Simulation summary

glassy Hf0.57La0.43O1.127N0.438 was studied in r2SCAN with HSE06's shift (remark: a learned potential made the glass), where its computed Tauc gap equals 3.58 eV and its refractive index at 633 nm equals 2.252.
Within r2SCAN with HSE06's shift, glassy (SiO2)0.581(K2O)0.163(ZnO)0.256 (remark: a learned potential made the glass) is found to have a computed Tauc gap of 4.583 eV and a refractive index at 633 nm of 1.530.
glassy Hf0.63Al0.37O1.483N0.222 was studied in r2SCAN with HSE06's shift (remark: a learned potential made the glass), where its computed Tauc gap equals 4.374 eV and its refractive index at 633 nm equals 2.075.
Within r2SCAN with HSE06's shift, amorphous Ge50Sb12Te38 (remark: a learned potential made the glass; this method failed a lab check: Tauc gap, between like materials) is found to have a computed Tauc gap of 0.410 eV.
Within r2SCAN with HSE06's shift, glassy (La2O3)0.639(ZrO2)0.361 (remark: a learned potential made the glass) is found to have a computed Tauc gap of 5.050 eV and a refractive index at 633 nm of 2.085.
amorphous Hf81Ti19 oxide was studied in r2SCAN with HSE06's shift (remark: a learned potential made the glass), where its computed Tauc gap equals 4.489 eV and its refractive index at 633 nm equals 2.154.
Within r2SCAN with HSE06's shift, glassy (SiO2)0.76(ZrO2)0.24 (remark: a learned potential made the glass) is found to have a computed Tauc gap of 5.947 eV and a refractive index at 633 nm of 1.616.
amorphous Sn48Zn34W18 oxide was studied in r2SCAN with HSE06's shift (remark: a learned potential made the glass), where its computed Tauc gap equals 3.239 eV and its refractive index at 633 nm equals 2.037.